Calculated properties

* neptunium chromium carbide (Np2Cr2C3) in C2/m, monoclinic: DFT-r2SCAN average 400–700 nm optical absorption per particle volume for a small spherical nanoparticle in water 13.3 μm² per μm³